DFT results

With r2SCAN, we obtain for tetragonal Co<sub>2</sub>Pt (I4/mmm) a volume of the conventional unit cell (6 atoms) of 74.70 Å³ and a volume per atom of 12.45 Å³.
With HSE06, we obtain for tetragonal AgGa<sub>2</sub>Zn<sub>5</sub> (I4/mmm) a unit cell volume of 257.1 Å³, a number of atoms in the cell of 16 and a volume per atom of 16.07 Å³.
Calculations on ZnSnSbBi (R3m) with PET-OMat-S (machine-learned potential) yield a volume of the unit cell (hexagonal axes) of 414.7 Å³ and a number of atoms in the cell of 12.
Calculations on delafossite CuInO2 (R-3m) with PBEsol yield a volume of the conventional unit cell (hexagonal axes) of 164.2 Å³ and a number of formula units Z of 3.
Calculations on SrMgCu2 (P4/mmm) with PBEsol yield a unit cell volume of 80.14 Å³ and a number of formula units Z of 1.
With BEEF-vdW, we obtain for rhombohedral PtRh (R-3m) a unit cell volume (hexagonal axes, Z = 3) of 90.65 Å³ and a volume per atom of 15.11 Å³.
With PBEsol, we obtain for orthorhombic KInOSe (Pmm2) a unit cell volume (Z = 1) of 101.6 Å³ and a volume per atom of 25.40 Å³.
Calculations on Fe2Co4InSi (R-3m) with PBEsol yield a conventional cell volume (hexagonal axes, Z = 3) of 281.4 Å³ and a volume per atom of 11.72 Å³.
Calculations on Ni3Pd (Imm2) with PBEsol yield a unit cell volume (Z = 2) of 92.76 Å³.
Calculations on monoclinic ZrSe<sub>3</sub> (P2<sub>1</sub>/m) with GFN1-xTB (tight binding) yield a unit-cell volume (8 atoms) of 175.7 Å³.
With PBE, we obtain for GdAl2 (P63/mmc) a unit cell volume (12 atoms) of 248.5 Å³.
Calculations on anatase (TiO<sub>2</sub>) with PBEsol yield a volume of the unit cell (Z = 4) of 135.4 Å³ and a volume per atom of 11.28 Å³.
Calculations on In2STeSe (Cc) with r2SCAN yield a conventional cell volume of 630.4 Å³ and a number of atoms in the cell of 20.
With PBE+U, we obtain for orthorhombic Li<sub>2</sub>CaV<sub>2</sub>O<sub>7</sub> (Cmcm) a cell volume (48 atoms) of 501.1 Å³.
With PBEsol, we obtain for trigonal MgCdS<sub>2</sub> (P3m1) a unit cell volume of 94.65 Å³ and a number of formula units Z of 1.
Calculations on tetragonal MnFe<sub>4</sub>Al<sub>3</sub> (P4/mmm) with LDA (remark: doubtful) yield a volume of the conventional unit cell of 86.67 Å³ and a number of formula units Z of 1.
With r2SCAN, we obtain for NbMoB (Cmcm) a cell volume (12 atoms) of 154.3 Å³.
With PBE, we obtain for rhombohedral PtTiN<sub>2</sub> (R-3m) a unit-cell volume (hexagonal axes, 12 atoms) of 127.8 Å³ and a volume per atom of 10.65 Å³.
With HSE06, we obtain for ZrCuGa2 (P4/nmm) a unit cell volume of 133.3 Å³ and a number of atoms in the cell of 8.
Calculations on tetragonal AuBi (P4/mmm) with PBEsol yield a volume of the unit cell of 46.05 Å³ and a number of formula units Z of 1.
With PBE, we obtain for ellisite (Tl<sub>3</sub>AsS<sub>3</sub>) a volume of the unit cell (hexagonal axes, Z = 3) of 614.1 Å³ and a volume per atom of 29.25 Å³.
With vdW-DF3-opt1, we obtain for Re4S4Te3Se (R3m) a unit cell volume (hexagonal axes) of 744.4 Å³ and a number of formula units Z of 3.
With WC, we obtain for tetragonal HgTe (P4<sub>2</sub>/mnm) a unit cell volume (Z = 4) of 294.9 Å³ and a volume per atom of 36.87 Å³.
With r2SCAN, we obtain for tetragonal Na<sub>10</sub>O<sub>3</sub>Br<sub>4</sub> (I4/mmm) a unit-cell volume (Z = 2) of 672.5 Å³.